rhombohedral AgO3Ta in R-3c by MS2 → net magnetic moment per formula unit 0.00 μB
D019 WCo3 in P63/mmc by GGA-PBE (remark: other calculations of this phase find no net moment) → magnetic moment 0.92 μB/formula unit
trigonal NaNpP2Pd2 in P-3m1 by r²SCAN → net magnetic moment 0.00 μB/formula unit
tetragonal Cu15La16MnSb32 in I-42m by r²SCAN+rVV10 (remark: the magnetic order is undecided) → magnetic moment 0.00 μB/formula unit
L21 MnNi2Si by LDA → total spin moment per formula unit 3.52 μB
rhombohedral Al4C4Zr in R3m by r²SCAN → total spin moment 0.00 μB/formula unit
orthorhombic SeSn in Pbca by r²SCAN → net magnetic moment 0.00 μB per formula unit
monoclinic CsCuHfSe3 in P2_1/m by HSE06 → magnetic moment 0.00 μB per formula unit